Simulation summary

When SiP2O7 [C2/c] is calculated with a learned potential, harmonic, on a structure that the potential relaxed and DFT didn't, the ω_upper/ω_lower of the lowest phonon gap (MLIP, 1 if none) is 1.05, the vibrational zero-point energy calculated with a machine learning force field is 112.3 meV per atom and the harmonic lattice entropy at 298 K from ML force field phonons is 105 J/(mol K).

We ran r2SCAN+rVV10 on LaSbSe [Imm2] and found that its cohesive energy E_c is 5.00 eV/atom, its N(E_F) is 0.06 per eV per atom, its unrenormalized Sommerfeld coefficient γ_0 is 0.39 mJ/(mol K²), its density ρ is 6.73 g/cc and its formation energy E_f calculated with spin–orbit coupling (SOC) is -1.758 eV/atom.